With PBEsol, we obtain for CaMgAgLa in Imm2 a unit cell volume of 218.3 Å³ and a number of formula units Z of 2.